Computed values

When the (10-2) surface of AcCuTe2 in P21/c is calculated with r²SCAN+rVV10, the surface energy is 0.53 J m⁻².